Calculated properties

DFT-HSE06 run on CdLaMg2P3 in P63/mmc finished: unit cell volume = 334.7 Å³, number of atoms in the cell = 14
PET-OMAD-S (machine-learned potential) run on GaAl6BN8 in P-42m finished: cell volume = 159.1 Å³, number of formula units Z = 1, volume per atom = 9.946 Å³
DFT-r2SCAN run on AlBBe3Mn in R3m finished: unit cell volume (hexagonal axes) = 154.3 Å³, number of formula units Z = 3, volume per atom = 8.570 Å³
DFT-HSE06 run on CdMgSTe3Zn2 in Pm finished: unit cell volume = 232.6 Å³, number of formula units Z = 1, volume per atom = 29.07 Å³
DFT-r2SCAN run on YRuIr in Imma finished: unit-cell volume = 213.4 Å³, number of atoms in the cell = 12, volume per atom = 17.79 Å³
r²SCAN+U run on Cu32Hg15MgO64 in I-4 finished: volume of the unit cell (224 atoms) = 2462 Å³
DFT-r2SCAN run on GaSc5Zn4 in P4/mmm finished: cell volume V (Z = 1) = 184.9 Å³
DFT-PBEsol run on Pu3Si2 in P4/mbm finished: unit cell volume = 215.6 Å³, number of formula units Z = 2
AM05 run on B1 yttrium monoselenide finished: volume of the conventional unit cell = 187.1 Å³, number of formula units Z = 4, volume per atom = 23.39 Å³
DFT-r2SCAN run on GaIn3O6 in R3 finished: unit cell volume (hexagonal axes, 30 atoms) = 358.8 Å³
DFT-PBEsol run on AgCl3Mg in P-31m finished: cell volume (Z = 2) = 225.3 Å³, volume per atom = 22.53 Å³
r²SCAN+rVV10 run on V2MoO8 in C2/m finished: conventional cell volume (22 atoms) = 272.8 Å³